First-principles data

WRuRhPt in Pmmm was studied in HSEsol, where its volume of the unit cell (Z = 1) equals 55.73 Å³.